{"formula": "rhombohedral Ti2Fe2Co5Al5", "sg": "R-3m, rhombohedral", "xc": "DFT (r2SCAN)", "magnetic moment [μB/formula unit]": 0.00}
{"formula": "trigonal Fe2Ga2S5", "sg": "P-3m1, trigonal", "xc": "r²SCAN+rVV10", "total magnetic moment [μB/formula unit]": 0.00}
{"formula": "hexagonal tungsten disulfide", "sg": "P-62c, hexagonal", "xc": "HSE06+D3", "magnetic moment [μB per formula unit]": 0.00}
{"formula": "orthorhombic CdZn5Se3S3", "sg": "Pmc21, orthorhombic", "xc": "hybrid DFT (HSE06)", "total magnetic moment per formula unit [μB]": 0.00}
{"formula": "cubic Na2CoF6", "sg": "Fm-3m, cubic", "xc": "DFT (PBEsol)", "remark": "another spin order may be lower", "total magnetic moment per formula unit [μB]": 1.00}
{"formula": "tetragonal Pd2CuGa", "sg": "I4/mmm, tetragonal", "xc": "DFT (r2SCAN)", "magnetic moment [μB per formula unit]": 0.00}
{"formula": "monoclinic KMnO2", "sg": "Cm, monoclinic", "xc": "r²SCAN+U+rVV10", "magnetic moment [μB per formula unit]": 0.00}
{"formula": "monoclinic Cr5Se6S2", "sg": "C2/m, monoclinic", "xc": "DFT (r2SCAN)", "magnetic moment [μB per formula unit]": 14.02}
{"formula": "orthorhombic Hf2NbMn3", "sg": "Amm2, orthorhombic", "xc": "DFT (r2SCAN)", "magnetic moment [μB/formula unit]": 0.00}
{"formula": "monoclinic Bi5Os2O12", "sg": "C2/m, monoclinic", "xc": "r²SCAN+rVV10", "net moment per formula unit [μB]": 0.00}
{"formula": "Cs2Cu2Cl5", "sg": "P4/mmm", "xc": "r²SCAN+rVV10", "magnetic moment per formula unit [μB]": 0.00}
{"formula": "NbCo4Ga3", "sg": "R-3m", "xc": "DFT (r2SCAN)", "total magnetic moment [μB/formula unit]": 2.59}
{"formula": "trigonal Ta2BS2", "sg": "P-3m1, trigonal", "xc": "DFT (r2SCAN)", "magnetic moment per formula unit [μB]": 0.00}
{"formula": "tetragonal Zn2SiSe4", "sg": "I-4, tetragonal", "xc": "r²SCAN+rVV10", "total spin moment [μB per formula unit]": 0.00}
{"formula": "Cs2YInBr6", "sg": "Fm-3m", "xc": "r²SCAN+rVV10", "magnetic moment per formula unit [μB]": 0.00}
{"formula": "triclinic Sr3O2", "sg": "P-1, triclinic", "xc": "DFT (r2SCAN)", "remark": "the magnetic order is undecided", "magnetic moment [μB per formula unit]": 0.04}
{"formula": "cubic Fe2CoGe", "sg": "F-43m, cubic", "xc": "DFT (LDA)", "net moment [μB/formula unit]": 4.77}
{"formula": "Cs3BN2", "sg": "I4/mmm", "xc": "r²SCAN+rVV10", "magnetic moment [μB per formula unit]": 0.00}
{"formula": "tetragonal LiNiBr4", "sg": "I-4, tetragonal", "xc": "hybrid DFT (HSE06)", "remark": "not the ground state", "magnetic moment [μB per formula unit]": 3.0}
{"formula": "orthorhombic SnV2WO8", "sg": "Cmmm, orthorhombic", "xc": "r²SCAN+U", "total spin moment [μB/formula unit]": 0.00}
{"formula": "orthorhombic copper(II) tantalate", "sg": "Pbcn, orthorhombic", "xc": "DFT (r2SCAN)", "magnetic moment [μB per formula unit]": 0.00}
{"formula": "ZnAl2SnN4", "sg": "I-4", "xc": "DFT (r2SCAN)", "magnetic moment per formula unit [μB]": 0.00}
{"formula": "Ni3Mn2Nb(PO4)6", "sg": "P1", "xc": "r²SCAN+U", "total magnetic moment [μB per formula unit]": 13.00}
{"formula": "rhombohedral AlB", "sg": "R-3m, rhombohedral", "xc": "DFT (r2SCAN)", "total magnetic moment [μB/formula unit]": 0.00}